{"formula": "Ba₃Sb₂O", "sg": "Pbam", "xc": "r2SCAN+rVV10", "calculated band gap E_g [eV]": 0.7}
{"formula": "N", "sg": "R-3c", "xc": "r2SCAN+rVV10", "convex hull distance ΔE_hull [meV atom⁻¹]": 0.0, "cohesive energy (E_coh) [eV per atom]": 4.84, "D_calc [g cm⁻³]": 1.15, "expt.": "N (solid): density 1.03 g/cm³ (solidified gas); N2 (solid): cohesive energy 4.91 eV per atom"}
{"formula": "Ca₂MnAsO₆", "sg": "P2₁/m", "xc": "r2SCAN+U", "C11 [GPa]": 272, "C12 [GPa]": 97.6, "C13 [GPa]": 112, "C22 [GPa]": 326, "C23 [GPa]": 100, "C33 [GPa]": 277}
{"formula": "Pd₃Bi₂Se₂", "sg": "C2/m", "xc": "r²SCAN", "avg. Bader charge (Pd) [e]": -0.17, "avg. Bader charge (Bi) [e]": 0.63, "avg. Bader charge (Se) [e]": -0.37}
{"formula": "Zr₈Mo₁₅TeO₆₄", "sg": "Cm", "xc": "rev-vdW-DF2", "net spin moment [Bohr magnetons per atom]": 0.0}
{"formula": "La₃YSn₄O₁₄", "sg": "R3̄m", "xc": "HSE06", "calculated band gap E_g [eV]": 4.4}
{"formula": "Hf2CuGa3", "sg": "Cm", "case": "(310) surface", "xc": "r2SCAN+rVV10", "surface energy [J m⁻²]": 1.9}
{"formula": "Cu₂GaBS₄", "sg": "I4̄", "xc": "HSE06", "calculated lowest direct bandgap [eV]": 3.08}